Simulation summary

## La2Pt3GaSn4 (No. 115)
r2SCAN results
density of states at the Fermi energy including spin-orbit interaction: 0.36 per eV per atom

## Pd8AuGa2 (No. 71)
r2SCAN results
mean imaginary dielectric constant ε₂ due to interband transitions at wavelengths of 800 to 2500 nm: 49

## BaSrTiSe4 (No. 11)
optB88-vdW results
heat of formation: -1.77 eV atom⁻¹

## NaErS2 (No. 166), Er-site vacancy (V(Er))
r2SCAN with HSE06 band edges results
remark: further charges may be stable
N_unpaired (excluding 4f, q = +3): 0.00
N_unpaired (excluding 4f, q = +1): 0.00
N_unpaired (excluding 4f, q = -2): 1
N_unpaired (excluding 4f, q = -3): 0.00

## Ag2HgGeS4 (No. 7), Al substituting for Ge (Al(Ge))
HSE06 results
(+/0) level relative to the valence band maximum: 0.04 eV
(+/0) level's depth below the conduction band minimum: 1.50 eV
(0/−) level relative to the valence band maximum: 0.06 eV
(0/−) level's depth below the conduction band minimum: 1.48 eV

## TaNbS4 (No. 6)
r2SCAN+rVV10 results
interlayer slip barrier per unit area: 1.53 meV/Å^2
interlayer sliding barrier (at the harder gap if there are two): 1.53 meV/Å^2

## GeF2 (C2/c)
r2SCAN+rVV10 results
n-type DOS effective mass: 1.2 m₀
electron effective density of states (Nc) at room temperature: 3.1e+19 cm⁻³
energy of the next conduction band above the lowest one: 0.46 eV
effective mass of a hole (m*h): 1.5 m₀
hole density-of-states effective mass: 2.4 m₀
effective density of states in the valence band at room temperature: 9.2e+19 cm⁻³

## K3MnRe2O9 (P-3m1)
HSE06 results
theoretical energy gap for one spin direction: 2.11 eV

## Pd2MgCu3 (No. 123)
BEEF-vdW results
heat of formation: -0.17 eV atom⁻¹

## Y2NiGe6(010) (No. 38), 5.9 Å thick film
PBEsol results
N(E) within ~0.2 eV of EF: 0.548 states/eV per atom

## CdHg3S2Te2 (No. 160)
PBEsol results
c44: 11.66 GPa
Poisson's ratio (Hill): 0.367
aggregate compressional wave velocity VP: 3.029 km/s
transverse sound velocity vt of the polycrystalline aggregate: 1.389 km/s
Debye temperature from elastic wave velocities: 150.3 K

## Sr(VO)2(AsO4)2 (No. 19)
r2SCAN+U results
heat of formation: -2.22 eV atom⁻¹

## Mg2GaSi (No. 38)
PET-OMat-S (machine-learned potential) results
remark: without LO-TO splitting
highest-frequency Γ mode without LO–TO splitting: 323 1/cm

## AgPd4O5 (No. 84)
r2SCAN results
heat of formation: -0.51 eV atom⁻¹

## Sr2CuGa3 (No. 69)
r2SCAN results
Cu 3d electron count per atom (filled states): 9.8
occupied Cu 3d band centre relative to EF: -2.86 eV
Ga 4s electron count per atom (filled states): 1.3
occupied Ga 4s band centre relative to EF: -6.16 eV
Ga 4p electron count per atom (filled states): 2.7
occupied Ga 4p band centre relative to EF: -1.94 eV

## IrZn15 (No. 187)
r2SCAN results
ε2 at 0.5 eV excluding the intraband (Drude) term: 141
ε2 at 0.75 eV excluding the intraband (Drude) term: 76
ε2 at 1 eV excluding the intraband (Drude) term: 44
ε2 at 1.25 eV excluding the intraband (Drude) term: 28
ε2 at 1.5 eV excluding the intraband (Drude) term: 27
ε2 at 2 eV excluding the intraband (Drude) term: 30